Calculated properties

At the DFT-r2SCAN level, Zr2Cr3Si4 (P21/c) shows a mean Bader charge on zirconium atoms of 1.42 e, a mean Bader charge on chromium atoms of 0.46 e and a mean Bader charge on silicon atoms of -1.06 e.